compound & symmetry & theory & ratio of the lowest phonon gap's upper edge to its lower (1 if there is no gap) by PBEsol & zero-point energy by PBEsol [meV per atom] & vibrational entropy at 298 K by PBEsol [J/(mol K)] & harmonic heat capacity per volume at 298 K by PBEsol [MJ/(m³·K)] \\
\hline
V3N2 & R-3c & PBEsol, harmonic & 1.43 & 74.9 & 77.0 & 3.142 \\